With r²SCAN+D3(BJ)-ATM+SOC, we obtain for Ta5W3 (Im-3m) a unit cell volume (16 atoms) of 271.5 Å³.
Calculations on Sr2CuZn (R3m) with r²SCAN yield a unit cell volume (hexagonal axes, Z = 3) of 394.0 Å³ and a volume per atom of 32.83 Å³.
With PBEsol, we obtain for NaCl-type SnS a unit cell volume (Z = 4) of 189.1 Å³ and a volume per atom of 23.63 Å³.
With PBEsol, we obtain for RbCuTiPN (Pmm2) a unit cell volume of 99.71 Å³ and a number of atoms in the cell of 5.
With PBEsol, we obtain for MgHfTiO5 (Cmc21) a unit cell volume of 390.2 Å³ and a number of formula units Z of 4.
With rVV10, we obtain for Sn5Pb3O8 (P4mm) a unit cell volume of 312.8 Å³ and a number of atoms in the cell of 16.
Calculations on MgSiPAs (R3m) with PBEsol yield a unit cell volume (hexagonal axes) of 266.1 Å³ and a number of atoms in the cell of 12.
Calculations on PbMnBr2I2 (C2/m) with r²SCAN+D3(BJ) yield a unit cell volume (Z = 2) of 416.5 Å³.